Within r²SCAN+rVV10, PaCs₂At₆ (space group No. 225) is found to have an electron effective mass m* of 7.00 mₑ.
Within hybrid DFT (HSE06), the (001) Bi₂SO₆ surface (space group No. 15) (3.9 Å slab) is found to have a computed smallest direct gap of 5.167 eV.
Within DD-RSH-CAM, a lithium atom occupying a zinc lattice site in BeZnSi₂N₄ (space group No. 82) (remark: further charges may be stable) is found to have an acceptor ionization energy (0/1-) of 1.40 eV and a charge-state transition level (0/1-) under the CBM of 4.20 eV.
Sn(100) on fluorite-type PbF₂(111) was studied in r²SCAN+rVV10 with HSE06 band edges, where its n-type Schottky barrier equals 1.85 eV.
Mobile electrons in MgNa₂Si₅O₁₂ pyroxene was studied in r²SCAN + spin-orbit coupling, where its maximum power factor divided by relaxation time at 300 K equals 2.8 ×10¹⁰ W/(m K² s), its maximum power factor divided by relaxation time at 600 K equals 7.6 ×10¹⁰ W/(m K² s) and its maximum power factor divided by relaxation time at 900 K equals 14 ×10¹⁰ W/(m K² s).
Within r²SCAN+rVV10, AgBaSb (space group No. 194) is found to have an energy above the convex hull of 0.0 meV atom⁻¹, an atomisation energy per atom of 3.66 eV atom⁻¹, a theoretical density of 6.52 g/cm3 and a SOC-corrected formation energy of -0.926 eV atom⁻¹.
Pt7Bi (space group Fm-3m) was studied in DFT (r2SCAN), where its electronic density of states at the Fermi level N(EF) equals 1.20 per eV per atom.
LiBa4Pu3O12 (space group C2/m) was studied in DFT (r2SCAN), where its magnetization equals 0.11 T.
Within DFT (r2SCAN), Al₂PdIr₂FeTi₂ (space group No. 115) (ε_biax = -2% in the (001) plane) is found to have a lowest q = 0 optical phonon frequency ν_opt (minus sign if imaginary) of 110.6 cm^-1.
Within hybrid DFT (HSE06), Sn₂Ag₂ScLa (space group No. 156) is found to have a computed electronic band gap Eg with SOC included of 0.00 eV.
Within DFT (r2SCAN), Zr₂Pr₂O₅Se₂ (space group No. 139) is found to have a m*_DOS (electrons) of 1.5 mₑ, an effective density of states for electrons at T = 300 K of 4.6e+19 cm^-3, an E_CB2 − E_CB1 of 0.02 eV, a hole effective mass of 0.63 mₑ, a m*_DOS,h of 2.1 mₑ and a VB effective density of states at 300 K of 7.6e+19 cm^-3.
CuK₄CsO₂Se (space group No. 123) was studied in PBEsol+D3, where its volume per atom equals 28.1 Å³ per atom.
Within PET-OMAD-S (machine-learned potential), ZnCd₂SeTe₂ (space group No. 21) is found to have a lowest q = 0 optical phonon frequency ν_opt (minus sign if imaginary) of 20.94 cm^-1.
As measured, SiO2 (Fd-3m) has a density of 2.2 g/cm³ (β-cristobalite). As measured, SiO2 (amorphous) has a Young's modulus of 70 GPa (293 K) and a Poisson's ratio of 0.17. As measured, SiO2 (amorphous, glass) has a shear modulus of 31 GPa. As measured, SiO2 (phase not stated) has a bulk modulus of 38 GPa (silica). Within DFT (r2SCAN), SiO2 (space group Fd-3m) is found to have a shear modulus of 57.7 GPa, a Young modulus of 154 GPa, a Poisson's ratio ν of 0.34, a theoretical density of 1.97 g/cm3, an incompressibility K of 158 GPa and a universal anisotropy index A^U of 1.3.
namansilite (MnNaSi₂O₆) was studied in r²SCAN + spin-orbit coupling, where its magnetic anisotropy constant K equals 1.13 MJ/m³, its magnetic anisotropy ΔE equals 0.75 meV per magnetic atom, its μ₀H_K equals 6.5 T, its magnetic hardness parameter equals 2.72, its theoretical (BH)_max equals 38 kJ/m³ and its spin contribution to the magnetization equals 0.44 T.
Tungsten interstitial migration in zinc telluride (ZnTe) (neutral, unpaired electrons: 4) was studied in DFT (r2SCAN) (remark: The search reached its limit of time before it had tried every likely hop, so a lower path is likelier than usual; this method missed its lab check), where its E_mig for diffusion in three dimensions equals 0.79 eV.